Calculated properties

compound, symmetry, theory, result
BiIBr₄, C2/c, r²SCAN+rVV10, quadrupole coupling size (I) 2853 MHz; highest NQR line (I) 856 MHz
LiCaAlSi₂, I4̄m2, DFT (r2SCAN), quadrupole coupling size (Ca) 1.10 MHz; highest NQR line (Ca) 0.236 MHz; field gradient Vzz (Al) -0.41 ×10²¹ V/m²; field gradient's asymmetry (Al) 0.00; quadrupole coupling size (Al) 1.44 MHz; highest NQR line (Al) 0.433 MHz
CsLiPuS₃, P2₁/m, r²SCAN+rVV10, quadrupole coupling size (Li) 0.046 MHz; highest NQR line (Li) 0.024 MHz
BaMgMoF₇, P2₁/c, r²SCAN+U, quadrupole coupling size (Mg) 5.31 MHz; highest NQR line (Mg) 1.56 MHz; field gradient Vzz (Mo) -1.90 ×10²¹ V/m²; field gradient's asymmetry (Mo) 0.92; quadrupole coupling size (Mo) 1.01 MHz; highest NQR line (Mo) 0.270 MHz